compound; space group; case; theory; result; experiment
ZnRh2NiBa4; P-6m2; -; r²SCAN+rVV10; "energy above the ground-state hull 12 meV per atom; cohesive energy of the solid 3.62 eV atom⁻¹; total density of states (TDOS) at E_F 0.35 per eV per atom; bare linear specific-heat coefficient γ_b 6.72 mJ/(mol K²); density ρ 5.29 g/cm³"; -
B8 BaO; -; started as P63/mmc; PBEsol; "lowest optical phonon frequency at Γ (imaginary shown as negative) 81.85 1/cm; mean linear expansion coefficient α at 300 K 15.60 ppm/°C; linear thermal expansivity normal to the c-axis at 300 K 16.09 ppm/°C; CTE ∥ c at 300 K 14.63 ppm/°C; Grüneisen coefficient at a temperature of 300 K 1.838; constant-pressure heat capacity (Cp) at 300 K 47.64 J/(mol K)"; "BaO (Fm-3m): linear thermal expansion coefficient 17.8 10⁻⁶/K (mean), heat capacity 45.26 J/(mol K) (298 K); BaO (NaCl type, Fm-3m): linear thermal expansion coefficient 12.8 10⁻⁶/K (mean coefficient on heating, labelled alpha-1000); BaO (rock salt, Fm-3m): Grüneisen parameter 1.555 (280 K)"
Ni3C; P6322; -; r2SCAN; "energy above the ground-state hull 78 meV per atom; cohesive energy of the solid 5.32 eV atom⁻¹; total density of states (TDOS) at E_F 0.59 per eV per atom; bare linear specific-heat coefficient γ_b 5.60 mJ/(mol K²); density ρ 8.17 g/cm³"; Ni3C (trigonal, R-3c): density 7.957 g/cm³
Pt2NiCu5; R3m; -; PBEsol+DMFT; coefficient of the T-linear term in the electronic heat capacity 16.040 mJ/(mol K²); -
AuRu2CoLa6; R3; -; r2SCAN; "energy above the ground-state hull 128 meV per atom; cohesive energy of the solid 4.70 eV atom⁻¹; total density of states (TDOS) at E_F 0.55 per eV per atom; bare linear specific-heat coefficient γ_b 12.9 mJ/(mol K²); density ρ 7.30 g/cm³; ΔH_f (incl. SOC) -0.271 eV atom⁻¹"; -
Ga12Ir6Ca; R-3m; -; r2SCAN; "energy above the ground-state hull 85 meV per atom; cohesive energy of the solid 4.62 eV atom⁻¹; total density of states (TDOS) at E_F 0.30 per eV per atom; bare linear specific-heat coefficient γ_b 13.3 mJ/(mol K²); density ρ 10.49 g/cm³; ΔH_f (incl. SOC) -0.460 eV atom⁻¹"; -
SrAl; Pmmn; -; r2SCAN; "energy above the ground-state hull 15 meV per atom; cohesive energy of the solid 2.94 eV atom⁻¹; total density of states (TDOS) at E_F 0.42 per eV per atom; bare linear specific-heat coefficient γ_b 2.00 mJ/(mol K²); density ρ 3.14 g/cm³"; SrAl (phase not stated): density 2.782 g/cm³ (X-ray density)
TiKON; Pca2_1; -; r²SCAN, harmonic; "ω_upper/ω_lower of the lowest phonon gap (r2SCAN, 1 if none) 1.02; ZPVE (r²SCAN) 62.0 meV per atom; harmonic vibrational entropy at 298 K from r2SCAN 94.4 J/(mol K)"; -
PaTc2Ga; P4/mmm; -; r2SCAN; "energy above the ground-state hull 20 meV per atom; cohesive energy of the solid 5.79 eV atom⁻¹; total density of states (TDOS) at E_F 0.95 per eV per atom; bare linear specific-heat coefficient γ_b 8.92 mJ/(mol K²); density ρ 12.25 g/cm³; ΔH_f (incl. SOC) -0.385 eV atom⁻¹"; -
W3Ti; Cmcm; -; PBEsol+DMFT; coefficient of the T-linear term in the electronic heat capacity 9.380 mJ/(mol K²); -
PtZnTeO6; P-31c; -; r2SCAN; "S_vib at 50 K 9.9 J/(mol K); S_vib at 100 K 38.7 J/(mol K); S_vib at 200 K 102.6 J/(mol K); S_vib at 298 K 160.2 J/(mol K); S_vib at 600 K 290.7 J/(mol K); S_vib at 1000 K 398.7 J/(mol K)"; -
SnPbSeTe; R3m; -; PBEsol; "lowest optical phonon frequency at Γ (imaginary shown as negative) 41.71 1/cm; mean linear expansion coefficient α at 300 K 19.05 ppm/°C; Grüneisen coefficient at a temperature of 300 K 2.074; constant-pressure heat capacity (Cp) at 300 K 101.88 J/(mol K); entropy (298.15 K) 201.88 J/(mol K)"; -